Simulation summary

## a-Al₂HfO₅, germanium substitutional on aluminum, arithmetic mean over sites
DFT-HSE06 results
remark: this method failed its lab check; a learned potential made the glass
effective correlation energy U (charge 0): -0.97 eV